r2SCAN+rVV10 gives Bi4La3Rh3 (space group I-43d) a first-neighbor distance r(Rh–Bi) of 2.80 Å and a first-neighbor distance r(La–Rh) of 3.09 Å.
r²SCAN gives La0.7Zr0.3O1.65 deposited on 1L WS2 (remark: a learned potential made the glass; this method failed its lab check) a gate dielectric density of 5.916 g cm⁻³ and an ε_inf (insulator) of 4.278.
r2SCAN+rVV10 gives PtF4(110) on an ε-GaSe(0001) substrate a work per unit area to separate the interface into two free surfaces of 0.350 J/m^2 and a shortest distance across the interface of 2.78 Å.
HSE gives CdPt5Sb (space group P4/mmm) a computed bandgap of 0.0 eV.
r2SCAN+U gives Ag7CoF12 (space group P-1) a C24 of -7.2 GPa, a C25 of 0.7 GPa, a C26 of 21.9 GPa, a C34 of -3.5 GPa, a C35 of -2.4 GPa and a C36 of 11.7 GPa.
PET-OMat-S+D3(BJ) (machine-learned potential) predicts that Cl6GaIn (space group C2) has an average volume per atom of 25 Å^3/atom.
GGA-PBEsol predicts that AlB2GaN4 (space group R3m) ((0001)-plane biaxial strain: +0.5%) has an average volume per atom of 8 Å^3/atom.
r²SCAN gives Mn3RhTi4 (space group P4/mmm) (-3% axial strain in the [110] direction) a computed bandgap of 0.0 eV.
HSE06+D3 gives HfPtSSe3 (space group P3m1) (+3% biaxial strain in the (0001) plane) (remark: without LO-TO splitting) a top zone-centre optical mode of 292 cm-1.
PET-OMat-S (machine-learned potential) gives antiperovskite CSc3Tl an aggregate compressional wave velocity V_P of 5.716 km s⁻¹, a v_t (polycrystal) of 3.615 km s⁻¹ and a Debye characteristic temperature from elastic data of 444.4 K.
r²SCAN predicts that La4OZn2 (space group I4/mmm) has an ε_1 at 633 nm of -0.24 and an ε″(633 nm) of 21.
r²SCAN gives NaZnF4 (space group P21/c) a mean Bader atomic volume of sodium of 8.3 Å3, a mean Bader atomic volume of zinc of 7.5 Å3 and a mean Bader atomic volume of fluorine of 14.9 Å3.
HSE predicts that BGa3P4 (space group P-4m2) has a computed bandgap of 1.4 eV.
HSE gives the (110) surface of N3WY (space group C2/c) (outermost layer half a layer of N, subsurface Y, from the bulk band edges) a conduction band minimum below the vacuum level of 3.1 eV.
r²SCAN gives As4CdGa4Se (space group R3m) a bulk modulus K of 67 GPa.
HSE gives the (102) surface of BaCuFTe (space group P4/nmm) (outermost layer CuF, subsurface BaTe, from the bulk band edges) a conduction band minimum below the vacuum level of 2.2 eV.
optB88-vdW predicts that La4S3Sb2 (space group P-3m1) has a lowest q = 0 optical phonon frequency ν_opt (minus sign if imaginary) of 29.96 cm-1.
PBE0 gives an Al–vacancy defect pair (Al(Sc)–V(Sc)) in cubic scandium sesquioxide (space group Ia-3) (remark: the host may rearrange around Al_Sc–v_Sc(+2); the host may rearrange around Al_Sc–v_Sc(+1)) a double donor level (2+/+) above E_v of 1.10 eV.
r²SCAN gives Au2RhY (space group P4/mmm) a ΔH_f of -0.7 eV per atom.
HSE gives Ca2ScIn2GaO8 (space group Pmc21) a computed bandgap of 4.3 eV.
r2SCAN+rVV10 with HSE06 band edges predicts that a film of CuZn(110) on ThO2(110) has an electron injection barrier of 3.45 eV.
r²SCAN gives GdMnSi (space group P4/nmm) (remark: metallic, and in good metals electrons carry most of the heat) a κ_e at room temperature (Wiedemann–Franz, PBEsol) of 7.5 W m-1 K-1, a B/G of 1.33, a longitudinal sound velocity of 4.86 km s⁻¹, a transverse speed of sound of 2.97 km s⁻¹, a mean sound velocity v_m of 3.28 km s⁻¹, a Debye temperature θ_D of 362 K and a theoretical minimum κ_L of 0.82 W m-1 K-1.
r²SCAN predicts that InAl3N4 (space group Cm) has an average volume per atom of 12 Å^3/atom.
r2SCAN with HSE06 band edges gives Mg at the Y position in Ag5S6Sr2Y (space group C2/m) (under the most favorable growth conditions for the defect) a defect formation energy ΔH_D,q (q = +1, E_F = E_V) of 2.04 eV, a defect formation energy ΔH_D,q (q = 0, E_F = E_V) of 1.29 eV and a defect formation energy ΔH_D,q (q = -1, E_F = E_V) of 1.35 eV.